First-principles data

compound & symmetry & method & unit cell volume [Å³] & number of atoms in the cell & volume per atom [Å³] \\
\hline
Be3WN4 & #31 & r2SCAN+rVV10 & 141.6 & 16 & 8.850 \\